NiPdAl₂Pb₂ (space group P-4m2, #115) / PBEsol+DMFT / linear specific heat coefficient γ: 5.016 mJ/(mol K²)
CaYCuAs₂ (space group P6₃mc, #186) / DFT (r2SCAN) / energy above the hull (EAH): 25 meV/atom / E_coh: 4.44 eV per atom / Fermi-level density of states: 0.02 per eV per atom / γ_bare: 0.25 mJ/(mol K²) / ρ: 5.19 g cm⁻³
CaIrFeGe₂ (space group I-4m2, #119) / PBEsol+DMFT / linear specific heat coefficient γ: 16.865 mJ/(mol K²)
CaPd₂In₂ (space group P2₁/m, #11) / DFT (r2SCAN) / energy above the hull (EAH): 45 meV/atom / E_coh: 3.69 eV per atom / Fermi-level density of states: 0.44 per eV per atom / γ_bare: 5.15 mJ/(mol K²) / ρ: 7.39 g cm⁻³
Eu₅Pt₂ (space group C2/c, #15) / DFT (r2SCAN) / energy above the hull (EAH): 0.0 meV/atom / E_coh: 3.92 eV per atom / Fermi-level density of states: 0.77 per eV per atom / γ_bare: 12.67 mJ/(mol K²) / ρ: 8.83 g cm⁻³ / formation energy per atom including spin-orbit coupling: -0.721 eV per atom
BaTe (space group P6₃/mmc, #194) / DFT (r2SCAN) / entropy at 298.15 K: 100.80 J/(mol K); vs expt.: BaTe (Fm-3m): standard entropy = 99.6 J/(mol K) (298 K)
ScPd₅Ag₂ (space group I4/mmm, #139) / DFT (r2SCAN) / energy above the hull (EAH): 0.0 meV/atom / E_coh: 4.26 eV per atom / Fermi-level density of states: 0.39 per eV per atom / γ_bare: 7.36 mJ/(mol K²) / ρ: 10.36 g cm⁻³
BaGaTaO₅ (space group C2/c, #15) / DFT (r2SCAN) / constant-volume heat capacity at 50 K: 29.6 J/(mol K) / constant-volume heat capacity at 100 K: 70.4 J/(mol K) / constant-volume heat capacity at 200 K: 126.4 J/(mol K) / constant-volume heat capacity at 298 K: 155.2 J/(mol K) / constant-volume heat capacity at 600 K: 185.6 J/(mol K) / constant-volume heat capacity at 1000 K: 194.4 J/(mol K)
Ti₃Au₅ (space group P4/mmm, #123) / PBEsol+DMFT / linear specific heat coefficient γ: 26.192 mJ/(mol K²)
TiSe2 (space group R-3m) / r²SCAN+rVV10 / energy above the hull (EAH): 11 meV/atom / E_coh: 4.73 eV per atom / Fermi-level density of states: 0.18 per eV per atom / γ_bare: 1.29 mJ/(mol K²) / ρ: 5.01 g cm⁻³; vs expt.: TiSe2 (P-3m1): cohesive energy = 4.49 eV per atom (heats of formation); TiSe2 (hexagonal, P-3m1): density = 5.26 g/cm³
NiInSn (space group Ima2) / PBEsol+DMFT / linear specific heat coefficient γ: 4.032 mJ/(mol K²)
TiRhP (space group Pnma) / DFT (r2SCAN) / energy above the hull (EAH): 0.0 meV/atom / E_coh: 5.75 eV per atom / Fermi-level density of states: 0.14 per eV per atom / γ_bare: 0.99 mJ/(mol K²) / ρ: 7.36 g cm⁻³
BaAu5Ga3 (space group Cmcm) / DFT (r2SCAN) / energy above the hull (EAH): 25 meV/atom / E_coh: 3.53 eV per atom / Fermi-level density of states: 0.34 per eV per atom / γ_bare: 7.20 mJ/(mol K²) / ρ: 11.71 g cm⁻³ / formation energy per atom including spin-orbit coupling: -0.463 eV per atom
HfCo₂Al₅ (space group I4/mmm, #139) / PBEsol+DMFT / linear specific heat coefficient γ: 10.456 mJ/(mol K²)
AmP (space group Fm-3m, #225) / DFT (r2SCAN) / energy above the hull (EAH): 0.0 meV/atom / E_coh: 4.18 eV per atom / Fermi-level density of states: 1.26 per eV per atom / γ_bare: 5.94 mJ/(mol K²) / ρ: 9.42 g cm⁻³ / formation energy per atom including spin-orbit coupling: -1.442 eV per atom
In2CrF5 (space group P-1) / r²SCAN+U+rVV10 / S_vib at 50 K: 39.2 J/(mol K) / S_vib at 100 K: 95.2 J/(mol K) / S_vib at 200 K: 186.4 J/(mol K) / S_vib at 298 K: 252.0 J/(mol K) / S_vib at 600 K: 381.6 J/(mol K) / S_vib at 1000 K: 481.6 J/(mol K)